DFT results

## CuAuO(SeO$_{3}$) (P-1, #2)
r2SCAN+rVV10 results
volume of the unit cell (Z = 2): 185.6 Å³

## CdZn$_{2}$SeTe$_{2}$ (Cm, #8)
r2SCAN results
volume of the unit cell (Z = 2): 342.0 Å³

## potassium actinium protactinium telluride (K$_{2}$AcPaTe$_{4}$) (P2/m, #10)
r2SCAN+rVV10 results
volume of the unit cell: 307.5 Å³
number of atoms in the cell: 8

## lithium molybdenum fluoride (Li$_{2}$MoF$_{6}$) (P312, #149)
r2SCAN results
volume of the unit cell (Z = 1): 98.45 Å³

## rubidium lead bromide (RbPbBr$_{3}$) (R-3, #148)
r2SCAN+rVV10 results
volume of the unit cell (hexagonal axes): 1202 Å³
number of formula units Z: 6
volume per atom: 40.06 Å³

## zirconium manganese iridium germanide (ZrMnIrGe) (F-43m, #216)
HSE06 results
volume of the unit cell: 236.7 Å³
number of formula units Z: 4
volume per atom: 14.79 Å³

## B1 ScN
PET-OMat-S (machine-learned potential) results
volume of the unit cell: 92.23 Å³
number of formula units Z: 4

## cesium indium bromide (CsInBr$_{3}$) (Fm-3m, #225)
r2SCAN results
volume of the unit cell: 1531 Å³
number of atoms in the cell: 40

## hafnium ruthenium iridium oxide (HfRu$_{2}$IrO$_{8}$) (Pmmm, #47)
PBE results
volume of the unit cell: 135.7 Å³
number of formula units Z: 1

## sodium magnesium arsenide (NaMgAs) (P4/nmm, #129)
revPBE results
volume of the unit cell: 146.1 Å³
number of atoms in the cell: 6

## zinc lead mercury telluride (ZnPbHg$_{6}$Te$_{8}$) (Pm, #6)
PET-OMAD-S (machine-learned potential) results
volume of the unit cell (Z = 1): 558.9 Å³

## La-Ag-Pt-Zn compound LaAgPt$_{2}$Zn$_{2}$ (Cccm, #66)
r2SCAN results
volume of the unit cell: 443.4 Å³
number of atoms in the cell: 24
volume per atom: 18.47 Å³

## K$_{6}$PBr$_{3}$ (R-3, #148)
r2SCAN results
volume of the unit cell (hexagonal axes): 1349 Å³
number of atoms in the cell: 30

## Pd4AuGaP (P4/mmm)
r2SCAN results
volume of the unit cell: 106.7 Å³
number of formula units Z: 1
volume per atom: 15.24 Å³

## zinc-blende SnC
PET-OMAD-S (machine-learned potential) results
volume of the unit cell (8 atoms): 127.5 Å³

## Cs2Hg3Te4 (Pnma)
r2SCAN+rVV10 results
volume of the unit cell (36 atoms): 1446 Å³

## Hg$_{3}$Zn$_{3}$SeTe$_{5}$ (P3m1, #156)
PBEsol results
volume of the unit cell: 363.2 Å³
number of formula units Z: 1

## Ca2Ir2Si (C2/c)
r2SCAN results
volume of the unit cell: 403.6 Å³
number of atoms in the cell: 20

## MgSeO$_{4}$ (Cmcm, #63)
HSE06 results
volume of the unit cell: 295.2 Å³
number of atoms in the cell: 24

## NiPt5Fe2 (I4/mmm)
HSE06 results
volume of the unit cell (Z = 2): 229.3 Å³
volume per atom: 14.33 Å³

## Nd(NH$_{2}$SO$_{3}$)$_{3}$·2H$_{2}$O (P-1, #2)
r2SCAN+rVV10 results
volume of the unit cell (Z = 2): 560.0 Å³
volume per atom: 10.00 Å³

## cesium lithium oxide (CsLiO) (Pnma, #62)
HSE06 results
volume of the unit cell: 234.7 Å³
number of formula units Z: 4

## C$_{10}$H$_{16}$N$_{2}$O$_{3}$S$_{4}$ (C2/c, #15)
r2SCAN+rVV10 results
volume of the unit cell: 1414 Å³
number of atoms in the cell: 140
volume per atom: 10.10 Å³

## SnSiGe2 (Pmc21)
HISS results
volume of the unit cell: 194.2 Å³
number of formula units Z: 2

## monoclinic B$_{2}$S$_{3}$
vdW-DF3-opt2 results
volume of the unit cell (40 atoms): 766.0 Å³

## GaAl$_{2}$P$_{2}$As (Imm2, #44)
r2SCAN results
volume of the unit cell (Z = 2): 254.3 Å³

## BiMnO3 (R3m)
MACE-MPA-0 (machine-learned potential) results
volume of the unit cell (hexagonal axes, Z = 3): 198.2 Å³

## Ta-W compound TaW (Cmme, #67)
r2SCAN results
volume of the unit cell: 135.2 Å³
number of atoms in the cell: 8
volume per atom: 16.90 Å³

## Sr-Au-In compound SrAu$_{5}$In$_{2}$ (Immm, #71)
r2SCAN results
volume of the unit cell (Z = 2): 362.4 Å³
volume per atom: 22.65 Å³

## Cu$_{2}$HgSiSe$_{2}$S$_{2}$ (Fmm2, #42)
PBEsol+D3 results
volume of the unit cell: 649.8 Å³
number of atoms in the cell: 32

## CdZn2Te3 (P3m1)
CHGNet 0.3.0 (machine-learned potential) results
volume of the unit cell (6 atoms): 189.4 Å³

## zinc-blende GaP
SCAN results
volume of the unit cell (Z = 4): 164.1 Å³
volume per atom: 20.51 Å³